Simulation summary

* trigonal CsMgTlCl₆ [P312]: DFT-PBEsol volume of the conventional unit cell (9 atoms) 293.2 Å³
* trigonal Mg₂ZnBi₂ [P3m1]: PET-MAD-S 1.6 (machine-learned potential) volume of the unit cell 132.6 Å³, number of atoms in the cell 5, volume per atom 26.51 Å³
* CuPt-ordered Ga₂SbAs: DFT-PBEsol cell volume (hexagonal axes, 12 atoms) 307.4 Å³
* monoclinic CuZnCoFeS₄ [P2₁]: r2SCAN+rVV10 cell volume V (48 atoms) 878.9 Å³, volume per atom 18.31 Å³
* monoclinic Ge₅F₁₂ [P2₁/c]: r2SCAN+rVV10 unit cell volume (Z = 2) 482.1 Å³
* tetragonal CsLiHgS₂ [I-4m2]: DFT (LDA) volume of the conventional unit cell 235.9 Å³, number of atoms in the cell 10
* tetragonal CdZnGe₂P₄ [I-4]: r2SCANh cell volume V 337.1 Å³, number of atoms in the cell 16
* rhombohedral LaFeS₃ [R3m]: MACE-MPA-0 (machine-learned potential) cell volume V (hexagonal axes) 307.3 Å³, number of formula units Z 3